Computed values

Task: estimate the r2SCAN result for LiGaF$_{3}$ (P$\bar{1}$) (temperature: 300).
Answer: relative weight of four-phonon processes in the scattering of heat-conducting phonons at 300 K (r2SCAN Boltzmann transport) 20 % and mean free path above which phonons carry half of the heat at 300 K (Boltzmann transport, r²SCAN) 7.9 nm

Task: estimate the r2SCAN+rVV10 result for beta-ZrI$_{2}$.
Answer: relative weight of four-phonon processes in the scattering of heat-conducting phonons at 300 K (r2SCAN Boltzmann transport) 4 % and lattice thermal conductivity along the most conductive direction at 300 K (dispersion-corrected r2SCAN) 7.6 W/m·K

Q: What does r2SCAN give for RbNa$_{2}$CuO$_{2}$ (Pnnm) (temperature: 300)?
A: The relative weight of four-phonon processes in the scattering of heat-conducting phonons at 300 K (r2SCAN Boltzmann transport) is 16 % and the mean free path above which phonons carry half of the heat at 300 K (Boltzmann transport, r²SCAN) is 4.0 nm.

Q: What does r2SCAN give for Th$_{2}$N$_{2}$Te (I4/mmm) (temperature: 300)?
A: The relative weight of four-phonon processes in the scattering of heat-conducting phonons at 300 K (r2SCAN Boltzmann transport) is 14 % and the mean free path above which phonons carry half of the heat at 300 K (Boltzmann transport, r²SCAN) is 20.4 nm.